Calculated properties

compound  space group  theory  result
SrPuI₆  No. 15  r2SCAN+rVV10  sizes of spin moments (with spin-orbit coupling, Pu) 4.11 μB
K2UNpS6  P21/c  r2SCAN+rVV10  sizes of spin moments (with spin-orbit coupling, U) 0.16 μB; sizes of spin moments (with spin-orbit coupling, Np) 2.68 μB; net spin moment (with spin-orbit coupling) 2.84 μB per formula unit